Calculated properties

r2SCAN+rVV10 run on TaHg4Cl6 (No. 12) finished: unit-cell volume = 545.6 Å³, number of atoms in the cell = 22
MACE-MPA-0 (machine-learned potential) run on Ir5Cr (No. 65) finished: unit cell volume (12 atoms) = 169.8 Å³
r2SCAN run on La7Y3 (Immm) finished: cell volume V (20 atoms) = 739.6 Å³, volume per atom = 36.98 Å³
r2SCAN run on ZnHgO2 (No. 166) finished: unit cell volume (hexagonal axes) = 161.4 Å³, number of formula units Z = 3
PBEsol run on FeY2C2 (No. 12) finished: unit-cell volume = 301.4 Å³, number of atoms in the cell = 20
r2SCAN+rVV10 run on SiP2N4S (No. 4) finished: unit cell volume (Z = 4) = 415.7 Å³, volume per atom = 12.99 Å³
PBEsol run on rhombohedral GeSe finished: unit cell volume (hexagonal axes) = 130.4 Å³, number of atoms in the cell = 6
HSEsol run on Au3CsSe2 (No. 164) finished: unit cell volume (6 atoms) = 184.1 Å³
r2SCAN+rVV10 run on IrKH2Cl8 (No. 2) finished: volume of the conventional unit cell (Z = 1) = 265.7 Å³
PW91 run on Hf4CN2 (No. 67) finished: unit cell volume (28 atoms) = 385.2 Å³, volume per atom = 13.76 Å³
r2SCAN run on TiCoCl6 (No. 148) finished: conventional cell volume (hexagonal axes) = 516.3 Å³, number of atoms in the cell = 24, volume per atom = 21.51 Å³
r2SCAN run on Zr3TiC4 (R-3m) finished: unit cell volume (hexagonal axes, 24 atoms) = 296.6 Å³